HSE06 + spin-orbit coupling predicts that electrons in SrHfO3 (space group P4/mbm) has a max. power factor/τ (Seebeck magnitude ≥ 100 μV/K, T = 300 K) of 5.0 ×10¹⁰ W/(m K² s).
r2SCAN + spin-orbit coupling gives hole transport in barium titanium germanate (space group P4bm, #100) a maximum PF/τ at 300 K of 18 ×10¹⁰ W/(m K² s), a maximum PF/τ at 600 K of 20 ×10¹⁰ W/(m K² s) and a maximum PF/τ at 900 K of 19 ×10¹⁰ W/(m K² s).
r2SCAN + spin-orbit coupling predicts that mobile electrons in ZnAl<sub>2</sub>TeSe<sub>3</sub> (space group P1, #1) has a maximum PF/τ at 300 K of 8.2 ×10¹⁰ W/(m K² s), a maximum PF/τ at 600 K of 30 ×10¹⁰ W/(m K² s) and a maximum PF/τ at 900 K of 59 ×10¹⁰ W/(m K² s).
HSE06 + spin-orbit coupling predicts that hole transport in La<sub>2</sub>GeWO<sub>8</sub> (space group I-4, #82) has a maximum PF/τ at 300 K of 18 ×10¹⁰ W/(m K² s), a maximum PF/τ at 600 K of 20 ×10¹⁰ W/(m K² s) and a maximum PF/τ at 900 K of 19 ×10¹⁰ W/(m K² s).
HSE06 + spin-orbit coupling gives mobile electrons in fluoro-tremolite Ca<sub>2</sub>Mg<sub>5</sub>Si<sub>8</sub>O<sub>22</sub>F<sub>2</sub> a maximum PF/τ at 300 K of 2.9 ×10¹⁰ W/(m K² s), a maximum PF/τ at 600 K of 7.9 ×10¹⁰ W/(m K² s) and a maximum PF/τ at 900 K of 15 ×10¹⁰ W/(m K² s).
HSE06 + spin-orbit coupling gives hole transport in gamma-tantalum oxide nitride a maximum PF/τ at 300 K of 19 ×10¹⁰ W/(m K² s), a maximum PF/τ at 600 K of 25 ×10¹⁰ W/(m K² s) and a maximum PF/τ at 900 K of 26 ×10¹⁰ W/(m K² s).
HSE06 + spin-orbit coupling gives mobile electrons in Ga<sub>5</sub>O<sub>7</sub>(OH) (space group P6<sub>3</sub>mc, #186) a maximum PF/τ at 300 K of 2.2 ×10¹⁰ W/(m K² s), a maximum PF/τ at 600 K of 6.1 ×10¹⁰ W/(m K² s) and a maximum PF/τ at 900 K of 11 ×10¹⁰ W/(m K² s).
HSE06 + spin-orbit coupling predicts that holes in AgSb(PO4)2 (space group P-3) has a maximum PF/τ at 300 K of 7.4 ×10¹⁰ W/(m K² s), a maximum PF/τ at 600 K of 18 ×10¹⁰ W/(m K² s) and a maximum PF/τ at 900 K of 23 ×10¹⁰ W/(m K² s).
r2SCAN + spin-orbit coupling predicts that hole transport in aluminium orthovanadate (space group P6<sub>3</sub>mc, #186) has a maximum PF/τ at 300 K of 34 ×10¹⁰ W/(m K² s), a maximum PF/τ at 600 K of 55 ×10¹⁰ W/(m K² s) and a maximum PF/τ at 900 K of 66 ×10¹⁰ W/(m K² s).
HSE06 + spin-orbit coupling gives mobile electrons in melilite-type Ba<sub>2</sub>MgGe<sub>2</sub>O<sub>7</sub> a maximum PF/τ at 300 K of 2.7 ×10¹⁰ W/(m K² s), a maximum PF/τ at 600 K of 7.3 ×10¹⁰ W/(m K² s) and a maximum PF/τ at 900 K of 13 ×10¹⁰ W/(m K² s).
HSE06 + spin-orbit coupling predicts that mobile electrons in strontium oxyorthosilicate (space group P4/ncc, #130) has a maximum PF/τ at 300 K of 2.6 ×10¹⁰ W/(m K² s), a maximum PF/τ at 600 K of 8.1 ×10¹⁰ W/(m K² s) and a maximum PF/τ at 900 K of 15 ×10¹⁰ W/(m K² s).
HSE06 + spin-orbit coupling predicts that mobile electrons in InAlO<sub>3</sub> (space group Pnma, #62) has a maximum PF/τ at 300 K of 2.3 ×10¹⁰ W/(m K² s), a maximum PF/τ at 600 K of 6.3 ×10¹⁰ W/(m K² s) and a maximum PF/τ at 900 K of 11 ×10¹⁰ W/(m K² s).
HSE06 + spin-orbit coupling predicts that mobile electrons in K<sub>2</sub>PdH<sub>4</sub> (space group I4/mmm, #139) has a maximum PF/τ at 300 K of 7.2 ×10¹⁰ W/(m K² s), a maximum PF/τ at 600 K of 25 ×10¹⁰ W/(m K² s) and a maximum PF/τ at 900 K of 46 ×10¹⁰ W/(m K² s).
r2SCAN + spin-orbit coupling gives hole transport in Ca<sub>3</sub>Si<sub>9</sub>B<sub>36</sub>C (space group R3m, #160) a maximum PF/τ at 300 K of 11 ×10¹⁰ W/(m K² s), a maximum PF/τ at 600 K of 18 ×10¹⁰ W/(m K² s) and a maximum PF/τ at 900 K of 22 ×10¹⁰ W/(m K² s).
HSE06 + spin-orbit coupling gives holes in cubic Ba2BiTaO6 (space group Fm-3m) a maximum PF/τ at 300 K of 9.6 ×10¹⁰ W/(m K² s), a maximum PF/τ at 600 K of 27 ×10¹⁰ W/(m K² s) and a maximum PF/τ at 900 K of 53 ×10¹⁰ W/(m K² s).
HSE06 + spin-orbit coupling gives mobile electrons in ordered Ba<sub>0.5</sub>Sr<sub>1.5</sub>Si (space group Pmc2<sub>1</sub>, #26) a max. power factor/τ (Seebeck magnitude ≥ 100 μV/K, T = 300 K) of 2.5 ×10¹⁰ W/(m K² s), a max. power factor/τ (Seebeck magnitude ≥ 100 μV/K, T = 600 K) of 6.8 ×10¹⁰ W/(m K² s) and a max. power factor/τ (Seebeck magnitude ≥ 100 μV/K, T = 900 K) of 19 ×10¹⁰ W/(m K² s).
r2SCAN + spin-orbit coupling gives holes in MgZnSnSe4 (space group I-4) a maximum PF/τ at 300 K of 9.5 ×10¹⁰ W/(m K² s), a maximum PF/τ at 600 K of 30 ×10¹⁰ W/(m K² s) and a maximum PF/τ at 900 K of 50 ×10¹⁰ W/(m K² s).
r2SCAN + spin-orbit coupling predicts that holes in TmNiSb (space group F-43m) (remark: The undoped crystal's own electrons and holes change the coefficient by 10 μV/K or more up to 10¹⁹ per cm³ at 600 K and up to 10²⁰ at 900 K, and the second set's often at heavier doping and lower temperature too. Those values hang on the gap, and on giving electrons and holes the same relaxation time. In the DFT code and without spin-orbit coupling, HSE06 gives these bands a gap of 0.41 eV) has a maximum PF/τ at 300 K of 9.9 ×10¹⁰ W/(m K² s), a maximum PF/τ at 600 K of 28 ×10¹⁰ W/(m K² s) and a maximum PF/τ at 900 K of 48 ×10¹⁰ W/(m K² s).
r2SCAN + spin-orbit coupling gives hole transport in RuGa<sub>2</sub> (space group Fddd, #70) (remark: The undoped crystal's own electrons and holes change the coefficient by 10 μV/K or more up to 10¹⁹ per cm³ at 600 K and up to 10¹⁹ at 900 K, and the second set's often at heavier doping and lower temperature too. Those values hang on the gap, and on giving electrons and holes the same relaxation time. HSE06 gives these bands a gap of 0.59 eV) a max. power factor/τ (Seebeck magnitude ≥ 100 μV/K, T = 300 K) of 2.0 ×10¹⁰ W/(m K² s) and a max. power factor/τ (Seebeck magnitude ≥ 100 μV/K, T = 600 K) of 11 ×10¹⁰ W/(m K² s).
HSE06 + spin-orbit coupling predicts that hole transport in barium dicarbide (space group C2/c, #15) has a maximum PF/τ at 300 K of 27 ×10¹⁰ W/(m K² s), a maximum PF/τ at 600 K of 38 ×10¹⁰ W/(m K² s) and a maximum PF/τ at 900 K of 39 ×10¹⁰ W/(m K² s).
HSE06 + spin-orbit coupling predicts that hole transport in ordered Cd<sub>0.25</sub>Zn<sub>0.75</sub>Se (space group P-43m, #215) has a max. power factor/τ (Seebeck magnitude ≥ 100 μV/K, T = 600 K) of 24 ×10¹⁰ W/(m K² s).
r2SCAN + spin-orbit coupling gives hole transport in indium antimonate (space group P2<sub>1</sub>/c, #14) a maximum PF/τ at 300 K of 5.8 ×10¹⁰ W/(m K² s), a maximum PF/τ at 600 K of 17 ×10¹⁰ W/(m K² s) and a maximum PF/τ at 900 K of 27 ×10¹⁰ W/(m K² s).
r2SCAN + spin-orbit coupling predicts that hole transport in magnesium selenate (space group Cmcm, #63) has a maximum PF/τ at 300 K of 16 ×10¹⁰ W/(m K² s), a maximum PF/τ at 600 K of 37 ×10¹⁰ W/(m K² s) and a maximum PF/τ at 900 K of 47 ×10¹⁰ W/(m K² s).
r2SCAN + spin-orbit coupling gives holes in cubic ZnIn2S4 (space group Fd-3m) a maximum PF/τ at 300 K of 38 ×10¹⁰ W/(m K² s), a maximum PF/τ at 600 K of 56 ×10¹⁰ W/(m K² s) and a maximum PF/τ at 900 K of 65 ×10¹⁰ W/(m K² s).